{"formula": "Ag1 Au3 Pt2(100) surface", "sg": "Amm2, orthorhombic", "case": "slab: large", "xc": "r2SCAN", "adsorption energy of OH by r2SCAN [eV]": 0.63, "adsorption energy of OOH by r2SCAN [eV]": 3.78, "adsorption energy of OH less that of OOH by r2SCAN [eV]": -3.15}